According to r²SCAN, As1 S1 Tm1 (#62) has an interband part of Im ε(ω) at a photon energy of 3 eV of 5.7 and an interband part of Im ε(ω) at a photon energy of 5 eV of 11.